First-principles data

PaPSe in I4/mmm by r²SCAN => minimum protactinium–phosphorus bond distance d_min 2.78 Å, minimum protactinium–selenium bond distance d_min 3.01 Å